First-principles data

Cr4InGaC2 (space group P-6m2, #187) by r²SCAN => bulk modulus 121 GPa
GaAlNP (space group Cc, #9) by PET-OMat-S (machine-learned potential) => bulk modulus 115 GPa